Computed values

DFT (r2SCAN) run on Ti3V3C (Fd-3m) finished: average Bader volume per Ti atom = 11.2 Å^3, average Bader volume per V atom = 16.1 Å^3, average Bader volume per C atom = 14.3 Å^3
Stillinger-Weber (force field) run on ordered Cd0.5Hg0.25Zn0.25Te (P3m1), [0001]–[11-20] shear strain: +4.5% finished: E_strained − E_unstrained = 3.265 meV/atom, τ_shear = 0.726 GPa
DFT (r2SCAN) run on Y6C3Se2 (C2/m) finished: Drude plasma frequency = 2.12 eV, square root of the mean-square Fermi velocity = 3.21 ×10⁵ m/s, product of electrical resistivity ρ and carrier mean free path λ = 39.2 ×10⁻¹⁶ Ω m², lowest plasma frequency ω_p = 1.84 eV, ħω_p (max) = 2.40 eV, ρλ along the most favorable axis = 31.3 ×10⁻¹⁶ Ω m²
DFT (r2SCAN) run on SrCaZnP2 (Cmc2_1) finished: vibrational Helmholtz energy A_vib at 50 K = 33 meV/atom, vibrational Helmholtz energy A_vib at 100 K = 29 meV/atom, vibrational Helmholtz energy A_vib at 200 K = 11 meV/atom, vibrational Helmholtz energy A_vib at 298 K = -18 meV/atom, vibrational Helmholtz energy A_vib at 600 K = -148 meV/atom, vibrational Helmholtz energy A_vib at 1000 K = -380 meV/atom
DFT (r2SCAN) run on Ca3Au2Zn9 (Immm) finished: Drude plasma frequency = 4.52 eV, square root of the mean-square Fermi velocity = 6.41 ×10⁵ m/s, product of electrical resistivity ρ and carrier mean free path λ = 16.9 ×10⁻¹⁶ Ω m², lowest plasma frequency ω_p = 4.09 eV, ħω_p (max) = 5.19 eV, ρλ along the most favorable axis = 13.2 ×10⁻¹⁶ Ω m²
PET-MAD-S 1.6+D3(BJ) (machine-learned potential) run on Sc2Se3, 2D form, parallel bilayer, Se-on-Sc stacking finished: bilayer E_bind per unit area = 0.338 J m-2
GW (G0W0@r2SCAN) run on HfGa2F8 (C2/m) finished: theoretical lowest direct bandgap = 7.323 eV
r2SCAN+SOC run on TlNO2 (P3_121) finished: magnitude of the valence-band spin splitting = 11 meV, conduction band spin-splitting energy = 35 meV, linear spin-splitting coefficient of the conduction band = 0.25 eV Å